SrFe<sub>2</sub>Si<sub>2</sub> (I4/mmm) | r2SCAN | largest spin magnetic moment in an atom-centered sphere 2.12 μ_B